Computed values

formula  space group  method  result
Sc2Ta2Al3  P6/mmm  PET-MAD-S 1.6 (machine-learned potential)  cell volume V (7 atoms) 126.7 Å³
HfAu4Al3  P4/mmm  MS-B86bl  conventional cell volume 134.0 Å³; number of atoms in the cell 8
K2NbO3F  I4mm  r²SCAN+rVV10  unit cell volume (Z = 2) 211.5 Å³
Sc2NiAl4Si2  I4/mmm  SevenNet-0 (machine-learned potential)  unit-cell volume 298.4 Å³; number of formula units Z 2; volume per atom 16.58 Å³